Within r2SCAN, SrCaSn (P63/mmc) is found to have a mean Bader basin volume (Sr) of 23.0 Å³, a mean Bader basin volume (Ca) of 17.1 Å³ and a mean Bader basin volume (Sn) of 60.0 Å³.

Within r2SCAN+U, BaSrFe4O8 (Cmc21) is found to have a mean Bader basin volume (Ba) of 22.8 Å³, a mean Bader basin volume (Sr) of 18.5 Å³, a mean Bader basin volume (Fe) of 9.8 Å³ and a mean Bader basin volume (O) of 15.9 Å³.

Na2LiI3 (Immm, No. 71) was studied in r2SCAN+rVV10, where its mean Bader basin volume (Na) equals 9.9 Å³, its mean Bader basin volume (Li) equals 4.5 Å³ and its mean Bader basin volume (I) equals 53.3 Å³.

V8Al3 (C2/m, No. 12) was studied in r2SCAN, where its mean Bader basin volume (V) equals 13.6 Å³ and its mean Bader basin volume (Al) equals 14.2 Å³.

Within r2SCAN+U, Li3Ag3CuF8 (C2/m, No. 12) is found to have a mean Bader basin volume (Li) of 2.9 Å³, a mean Bader basin volume (Ag) of 17.8 Å³, a mean Bader basin volume (Cu) of 8.4 Å³ and a mean Bader basin volume (F) of 13.1 Å³.

Hf3Ni3PdAs4 (Pm, No. 6) was studied in r2SCAN, where its mean Bader basin volume (Hf) equals 13.5 Å³, its mean Bader basin volume (Ni) equals 12.9 Å³, its mean Bader basin volume (Pd) equals 17.8 Å³ and its mean Bader basin volume (As) equals 20.5 Å³.

Within r2SCAN+rVV10, BaZnSiS4 (Fdd2, No. 43) is found to have a mean Bader basin volume (Ba) of 26.6 Å³, a mean Bader basin volume (Zn) of 13.5 Å³, a mean Bader basin volume (Si) of 5.7 Å³ and a mean Bader basin volume (S) of 31.0 Å³.

Within r2SCAN+rVV10, vanadium diselenide (P-6m2, No. 187) is found to have a mean Bader basin volume (V) of 9.9 Å³ and a mean Bader basin volume (Se) of 25.9 Å³.

Within r2SCAN, ordered Ba0.25Ca0.75 (Pm-3m, No. 221) is found to have a mean Bader basin volume (Ba) of 42.7 Å³ and a mean Bader basin volume (Ca) of 50.5 Å³.

silver tungstate (Pnnm, No. 58) was studied in r2SCAN, where its mean Bader basin volume (Ag) equals 18.1 Å³, its mean Bader basin volume (W) equals 9.1 Å³ and its mean Bader basin volume (O) equals 12.4 Å³.

Within r2SCAN+rVV10, Rb4KCe3Se8 (R-3m, No. 166) is found to have a mean Bader basin volume (Rb) of 29.3 Å³, a mean Bader basin volume (K) of 19.4 Å³, a mean Bader basin volume (Ce) of 20.6 Å³ and a mean Bader basin volume (Se) of 40.4 Å³.

Within r2SCAN+U, Na2CuCdF6 (P2_1/c, No. 14) is found to have a mean Bader basin volume (Na) of 8.2 Å³, a mean Bader basin volume (Cu) of 9.0 Å³, a mean Bader basin volume (Cd) of 14.2 Å³ and a mean Bader basin volume (F) of 14.6 Å³.